Ca(OH)2 (calcium hydroxide) (P-3m1) | r2SCAN0 | formation energy: -2.0 eV/atom [expt.: formation enthalpy -235.8 kcal/mol (portlandite, 298 K)]
ordered CuNbSe1.5S0.5 (P21/m) | r2SCAN+rVV10 | magnetic moment per atom: 0.0 Bohr magnetons per atom
Ca2ZrVO6 (P21/c) | hybrid DFT (HSE06) | calculated energy band gap: 2.5 eV
Li2Ag2Cl5 (Ima2) | DFT (r2SCAN) | principal component of the electric field gradient at the lithium site: 0.07 ×10²¹ V/m² | Li quadrupolar asymmetry parameter η_Q: 0.82 | magnitude of the Li quadrupole coupling constant: 0.067 MHz | highest ν_NQR(Li): 0.037 MHz
Ti3Ni2Pd2P4 (Pm) | DFT (r2SCAN) | formation energy: -1.0 eV/atom
FeAs4 (C2/c) | DFT (r2SCAN) | formation energy: -0.1 eV/atom
Ni1.5Ag1.5Pt (Pm-3m), random solid solution | DFT (r2SCAN) | energy of mixing: 154.6 meV per atom | enthalpic interaction parameter: 0.825 eV per shared site | net spin moment m_s: 0.38 Bohr magnetons per atom | calculated density: 12.79 g cm⁻³ | relative excess volume V^E/V_Vegard: 2.2 %
ZrSiTe (P4/nmm) | hybrid DFT (HSE06) | calculated energy band gap: 0.0 eV
ordered Sn0.5Ge0.5Se (Pmc21) | r2SCAN+rVV10 and r2SCAN | Fröhlich α (electrons): 0.471 | electron polaron stabilization energy: 9.9 meV | polaron effective mass m*_p (electron): 0.31 m₀ | averaged LO-phonon energy E_LO: 21 meV
NaAg3ZrSe4 (P-43m) | BLYP | volume per atom: 31 Å³/atom
Zr4CoAg3 (P4/mmm) | DFT-PBEsol | volume per atom: 18 Å³/atom
Fm-3m Ir(111) on P63/mmc Re(0001), fit 2 | r2SCAN+rVV10 | work of separation: 5.51 J/m² | shortest nearest-neighbor distance across the interface: 2.53 Å | work function difference (Ir minus Re): 0.494 eV
AlAs0.625P0.375/In0.4375Al0.5625P heterostructure on a (001) GaAs substrate | HSE06 + SOC | valence band offset (AlAs0.625P0.375 relative to In0.4375Al0.5625P): 0.133 eV | calculated E_g(AlAs0.625P0.375): 1.935 eV | calculated E_g(In0.4375Al0.5625P): 2.177 eV
AlZn3 (R-3m), (0001) plane strained biaxially by +1.5% | MS2 | DOS within ~0.2 eV of E_F: 0.284 states/eV per atom | ⟨v_F⟩: 14.05 10⁵ m/s
Ca5CdWO6F6(111) slab (P1) | DFT (r2SCAN) | surface energy γ: 0.6 J/m²
SrGeOS2 (P212121) | DFT (r2SCAN) (remark: signs depend on the cell's orientation) | d14: -7.3 pC/N | d25: -2.8 pC/N | d36: -4.4 pC/N
Sr4Ti4O11(011) slab (Amm2), half a plane of O termination above Sr2Ti2O and, on the other side, half a plane of O termination above Sr2Ti2O2 | DFT (r2SCAN) | avg. surface energy γ_s: 1.34 J/m² | directionally averaged mean tensile surface stress f: 0.2 N/m
ordered Cs0.25Li0.75Pt2Al4 (R-3m) | DFT (r2SCAN) | shear modulus: 40 GPa | Young's modulus: 106 GPa
CaCoSi2 (R-3m) | DFT (r2SCAN) | average on-site plus induced spin moment μ_s per Co: 0.85 Bohr magnetons
NbCoB3(010) slab (Cmcm) | DFT (r2SCAN) (remark: on (010), C next to Co, H to B and Co) | E_ads(dissociated CH4, adjacent fragments, r2SCAN): 0.51 eV
LuMoO4Cl (P-1), for T = 600 K | DFT (r2SCAN) | phonon thermal conductivity along the a axis: 1.4 W/(m K) | lattice thermal conductivity along [010]: 1.6 W/(m K) | κ_lat (c axis): 1.5 W/(m K)
Tl3NpF8 (Pm-3m) | r2SCAN shifted to the HSE06 gap | 589 nm absorption coefficient due to k-conserving transitions: 0.00 per μm | theoretical maximum power conversion efficiency of a 0.5 μm thick solar cell from direct absorption: 13.5 %
Y2FeSi4 (Amm2) | DFT (r2SCAN) | Y 4d PDOS per atom integrated over occupied states: 2.3 | occupied Y 4d band center relative to the Fermi level: -2.66 eV | Fe 3d PDOS per atom integrated over occupied states: 7.0 | occupied Fe 3d band center relative to the Fermi level: -2.29 eV | Si 3p PDOS per atom integrated over occupied states: 2.8 | occupied Si 3p band center relative to the Fermi level: -3.19 eV
ordered V2In0.5Ga0.5N (P-6m2) | DFT (r2SCAN) | electronic DOS at the Fermi energy: 0.57 per eV per atom